Calculated properties

* Sb₄Te₇Zn (P3̄m1): vdW-DF3-opt2 E_f -0.13 eV per atom
* RhRu₂Sn₃U₃ (P6̄): PET-OMat-S (machine-learned potential) E_f -0.32 eV per atom
* Sn2(PO4)F (P-1), no spin: r²SCAN+rVV10 E_f -2.11 eV per atom
* ordered Ba₀.₅Sr₀.₅Si₂O₂N₂ (P1): DFT-r2SCAN E_f -2.29 eV per atom
* Cu6TaVS8 (P-4m2): DFT-r2SCAN E_f -0.72 eV per atom
* CaMg5As4 (P-3m1): DFT (LDA) E_f -0.81 eV per atom
* Cl₆LaLiPb (P3̄1c): r²SCAN+rVV10 E_f -2.15 eV per atom
* Al₃TaTi₂ (Cmmm): DFT-r2SCAN E_f -0.40 eV per atom
* SrGa4Bi2Sb2 (P-3m1): r²SCAN+rVV10 E_f -0.30 eV per atom
* Ca₃Sn₂Zn (Pnma): DFT-r2SCAN E_f -0.65 eV per atom
* KAgPo (P4/nmm): DFT-HSE06 E_f -0.63 eV per atom
* CCl₁₈Cs₂Sc₇ (R3̄): r²SCAN+rVV10 E_f -2.41 eV per atom